At the HSE level, Ca$_3$Mg$_2$O$_2$N$_2$ [R$\bar{3}$m] shows an electronic contribution to the dielectric constant of 4.08, a lowest optical phonon frequency at Γ of 129 1/cm and a highest Γ-point phonon frequency including LO–TO splitting of 663 1/cm.
At the r²SCAN level, SrCu8Au4Zn [I4/mcm] shows a shear modulus of elasticity of 34 GPa and a Young's modulus E of 94 GPa.
At the SCAN level, Si3C [P3m1] (at 20 GPa) (remark: doubtful: the cell's symmetry or starting geometry may have kept it from a lower structure) shows a density of states N(E) averaged over approximately E$_F$ ± 0.2 eV of 0.294 states/eV per atom and an average Fermi velocity of 9.172 10⁵ m/s.
At the GGA-PBEsol level, Rb3KNa4S4 [I4mm] shows an average high-frequency dielectric constant of 3.659, a n$_∞$ (orientational average) of 1.913 and a Δn (n$_e$ − n$_o$) of 0.008.
At the r²SCAN level, the (001) Ni$_2$MnGa surface [I4/mmm] (a half-occupied layer of MnGa termination above 2 Ni) shows a Δz of surface Mn (positive away from the slab center) of -0.15 Å and a Δz of surface Ga (positive away from the slab center) of -0.29 Å.
According to r²SCAN, stetindite (cerium(IV) orthosilicate) has a theoretical lowest direct bandgap of 1.87 eV.
According to r2SCAN+rVV10, Ba5Bi2Te2 [P21/c] has a theoretical electronic band gap of 1.2 eV.
According to r2SCAN + spin-orbit coupling, negative charge carriers (e⁻) in Al$_2$(CN$_2$)$_3$ [R$\bar{3}$c] has a S at carrier concentration 1e+18 cm⁻³ and T = 600 K of -590 uV/K, a S at carrier concentration 1e+19 cm⁻³ and T = 600 K of -393 uV/K, a S at carrier concentration 1e+20 cm⁻³ and T = 600 K of -205 uV/K and a S at carrier concentration 1e+21 cm⁻³ and T = 600 K of -76 uV/K.
According to r2SCAN+U, Ti$_5$O$_8$ [P1] has a shear modulus of elasticity of 74.2 GPa, a Young's modulus E of 196 GPa, a Poisson's coefficient ν of 0.32, a mass density of 4.30 g/cc, a bulk modulus −V(∂P/∂V) of 182 GPa and an A^U of 0.15.
At the r²SCAN level, TlNiNpS$_3$ [P2$_1$/m] shows an average partial charge on thallium by Bader partitioning of 0.67 e, an average partial charge on nickel by Bader partitioning of 0.55 e, an average partial charge on neptunium by Bader partitioning of 1.94 e and an average partial charge on sulfur by Bader partitioning of -1.05 e.
At the r2SCAN+rVV10 with HSE06 band edges level, Eu incorporated on the Zn sublattice (Eu$_{\mathrm{Zn}}$) in Zn$_4$Te$_3$Se [P$\bar{4}$3m] (defect formation energy minimized over growth conditions) shows a formation energy at the VBM for charge state +2 of 2.37 eV, a formation energy at the VBM for charge state +1 of 1.65 eV, a formation energy at the VBM for charge state 0 of 1.86 eV and a formation energy at the VBM for charge state -1 of 4.70 eV.
At the r2SCAN+rVV10 level, In (101) on SiO$_2$ (110) (rutile structure) (remark: this method failed a lab check: a work of adhesion's change between two substrates) shows a work of separation of 0.58 J/m², a metal–substrate work of adhesion W$_a$ (not exceeding 2σ_metal) of 0.58 J/m² and a wetting angle θ of 83 degrees. As measured, In on SiO2 has a work of adhesion of 0.208 J/m² (429 K, liquid metal, in ultrahigh vacuum, sessile drop).